formula	symmetry	functional	result
tetragonal NbNi4Zn5	P4/mmm	r2SCAN meta-GGA	shear modulus μ 48.9 GPa; E 134 GPa; Poisson's ratio ν 0.37; theoretical density 8.75 g cm⁻³; hydrostatic bulk modulus 166 GPa; universal elastic anisotropy (AU) 11
V2Ni3Ge	P63/mmc	r2SCAN meta-GGA	shear modulus μ 103 GPa; E 263 GPa; Poisson's ratio ν 0.28; theoretical density 8.01 g cm⁻³; hydrostatic bulk modulus 199 GPa; universal elastic anisotropy (AU) 0.10
VRu3	P63/mmc	r2SCAN meta-GGA	shear modulus μ 117 GPa; E 309 GPa; Poisson's ratio ν 0.32; theoretical density 10.9 g cm⁻³; hydrostatic bulk modulus 293 GPa; universal elastic anisotropy (AU) 0.03
trigonal lithium strontium orthosilicate	P3121	r2SCAN meta-GGA	shear modulus μ 62 GPa; E 152 GPa